First-principles data

r2SCAN with HSE06 band edges gives a N-for-S substitution in Bi₂O₂S₃Sr₂ (C2/m) (most favourable growth environment for this defect, position 4i, (x, y, z) = (0.37, 0, 0.29)) a formation energy with the Fermi level at midgap of 3.22 eV. r2SCAN+rVV10 predicts that CuAu(101) in contact with TiC(001) (rock salt structure) has a work of separation (WoS) of 2.09 J m⁻², a metal–substrate work of adhesion Wa (not exceeding 2σ_metal) of 2.09 J m⁻², an angle of contact of 61 deg and an interfacial distance of 2.38 Å. r2SCAN+U predicts that LaO₈Sr₃Ti₂ (P1) has a maximum sphere-projected spin moment of 0.56 μ_B. DFT (r2SCAN) gives B₂Ni₂Zr (Cmc2₁) a V/N of 10.4 A^3/atom.